Calculated properties

Within DFT-HSE06, FrCuUS3 (Cmcm, No. 63) is found to have a calculated band-gap energy of 2.18 eV.
Ca2Pd4AlGe3 (P-4m2, No. 115) was studied in DFT-r2SCAN, where its Ge 4p orbital occupancy per atom equals 3.1 and its germanium 4p band centre (filled states only, Fermi level at zero) equals -3.20 eV.
Within DFT-HSE06, Ba2AlSnS5 (Cmc21, No. 36) is found to have a max abs(m) in Sn atomic spheres of 0.17 μ_B and a max abs(m) in S atomic spheres of 0.16 μ_B.
Interstitial O in Hf2ON2 (I4/mmm) was studied in r²SCAN with HSE06 band edges (remark: further charges may be stable), where its zero-phonon line for hole capture in charge state -2 equals 1.56 eV, its E_rel (h⁺ capture at q = -2) equals 0.95 eV, its average phonon energy ⟨ħω⟩ for hole trapping at a defect of charge -2 equals 20 meV, its lower bound on the Huang–Rhys factor S for hole capture in charge state -2 equals 48.4, its classical barrier ΔEb for non-radiative hole capture in the -2 charge state equals 0.10 eV and its peak emission energy Eem for hole capture at charge -2 (if radiative) equals 0.61 eV.
Rb3Y3NpSe8 (R-3m, No. 166) was studied in r²SCAN+rVV10, where its EFG Vzz (Rb) equals -4.99 ×10²¹ V/m², its Rb quadrupolar asymmetry parameter ηQ equals 0.46, its magnitude of the Rb quadrupole coupling constant equals 16.1 MHz, its highest ν_NQR(Rb) equals 8.34 MHz, its EFG Vzz (Y) equals 1.39 ×10²¹ V/m² and its Y quadrupolar asymmetry parameter ηQ equals 0.11.
CsSiSe3 (P-1) was studied in rev-vdW-DF2 (remark: doubtful: it includes the strain energy of another functional's geometry), where its formation energy per atom equals -0.73 eV atom⁻¹.
YRhPt2Si2 (P-3m1, No. 164) was studied in DFT-r2SCAN, where its Y 4d orbital occupancy per atom equals 2.0, its yttrium 4d band centre (filled states only, Fermi level at zero) equals -2.59 eV, its Rh 4d orbital occupancy per atom equals 8.4, its rhodium 4d band centre (filled states only, Fermi level at zero) equals -2.72 eV, its Pt 5d orbital occupancy per atom equals 8.9 and its platinum 5d band centre (filled states only, Fermi level at zero) equals -4.39 eV.
Within r²SCAN+rVV10, Pm-3m TmAu(110) on P21/c La2SiO5(100) is found to have a shortest distance across the interface of 2.28 Å and an interfacial dipole energy of 2.18 eV.
Within r²SCAN+rVV10, monolayer phosphorene on Pd(111) (remark: the sheet didn't stay whole) is found to have an unrelaxed work of separation W_sep of 2.84 J/m^2, an interface distance d of 1.96 Å, a WF of the contact of 5.35 eV and a change in E_vac after adding the 2D layer of -0.774 eV.
W substituting for Nb (W_Nb) in Sr4AlNbO8 (P21/c, No. 14) was studied in DFT-HSE06, where its (0/+1) defect level above the top of the valence band equals 3.62 eV, its (0/+1) defect level below the bottom of the conduction band equals 0.98 eV and its (-1/0) defect level above the top of the valence band equals 4.40 eV.
Within DFT-r2SCAN, a neutral Ti vacancy in B19 TiAu (Pmma) (Ti-rich) is found to have a formation enthalpy of 2.06 eV.
Within DFT-PBEsol, Ti2Au2AlIn (P-4m2, No. 115) is found to have a mean atomic volume of 19.3 Å³/atom.
Within r²SCAN+rVV10, the MoB2(01−12)/Co(0001) interface is found to have an interface spacing of 1.65 Å.
Within DFT-HSE06, H in an interstitial position (H_i) in zinc blende aluminum monophosphide is found to have a (-1/+1) defect level above the top of the valence band of 1.43 eV and a (-1/+1) defect level below the bottom of the conduction band of 0.86 eV.
Zr3ON (R-3, No. 148) was studied in DFT-r2SCAN, where its r2SCAN resistivity of a square wire of width 8 nm at 300 K, including any spin-orbit correction equals 65.6 uOhm cm, its Drude relaxation time at 300 K equals 6.96 fs, its ρph(77 K) from Ziman's formula (r2SCAN, with any SOC correction) equals 8.23 uOhm cm, its unscreened plasma frequency ωp from the r²SCAN functional equals 2.98 eV, its (1/ρ)(dρ/dT) of the phonon-limited resistivity at 300 K in r2SCAN with any SOC correction equals 0.407 % per K and its ρ_max/ρ_min over directions (r2SCAN, SOC-corrected where applicable) equals 1.89.
Cu6Au5Sb (Immm, No. 71) was studied in DFT-r2SCAN, where its formation energy per atom equals 0.00 eV atom⁻¹.
Ni4Pt4Cu (I4/mmm) was studied in DFT-r2SCAN, where its mean atoms-in-molecules (AIM) basin volume for Ni equals 10.5 Å^3, its mean atoms-in-molecules (AIM) basin volume for Pt equals 16.4 Å^3 and its mean atoms-in-molecules (AIM) basin volume for Cu equals 10.2 Å^3.
RbZnAlBr6 (P312, No. 149) was studied in DFT-PBEsol, where its bulk modulus K equals 17 GPa.
Within r²SCAN+rVV10, CrB4(100) deposited on YOF(0001) (remark: this method failed a lab check: work of separation) is found to have a W_sep of 0.97 J/m^2.
CaLa2In3 (P-3m1) was studied in DFT-r2SCAN, where its electronic density of states at the Fermi level N(EF) equals 0.58 per eV per atom.
Within DFT-r2SCAN, BaCaB2O5 (P21/c, No. 14) is found to have an avg. Bader charge (Ba) of 1.65 e, an avg. Bader charge (Ca) of 1.63 e, an avg. Bader charge (B) of 2.40 e and an avg. Bader charge (O) of -1.62 e.
Bi3B7O12 (P-1, No. 2) was studied in r²SCAN + spin-orbit coupling, where its spin-orbit-induced spin splitting in the valence band equals 0.00 meV, its k-linear spin-splitting coefficient of the valence band equals 0.00 eV Å, its SOC-induced conduction-band spin splitting equals 0.00 meV and its conduction-band spin-splitting constant α equals 0.00 eV Å.
Cs2UAs2O9 (Pmmn) was studied in r²SCAN shifted to the HSE06 gap, where its static refractive index n(0) equals 1.67, its ε∞ equals 2.79, its index of refraction at 589 nm equals 1.69, its long-wavelength birefringence equals 0.074, its Δn(589 nm) equals 0.072 and its Abbe number equals 49.
Within DFT-r2SCAN, Fe6SiSb3 (P63/m, No. 176) is found to have a theoretical density of 7.12 g/cm3, an energy relative to the most stable decomposition products of 133 meV atom⁻¹, a cohesive energy of 3.99 eV atom⁻¹ and a DOS at EF of 0.47 per eV per atom.